PBE predicts that BeMnB (space group P-62m) has a magnetic moment of 0.00 μB per formula unit.
r²SCAN+U gives β-CuNa<sub>2</sub>P<sub>2</sub>O<sub>7</sub> a magnetic moment of 0.00 μB per formula unit.
r²SCAN+U gives Rh<sub>2</sub>CoCu<sub>3</sub>O<sub>6</sub> (space group P-3m1) a magnetic moment of 0.00 μB per formula unit.
HSE06 predicts that NiCoSrP<sub>2</sub> (space group I-4m2) (remark: other calculations of this phase find no net moment) has a magnetic moment of 1.83 μB per formula unit.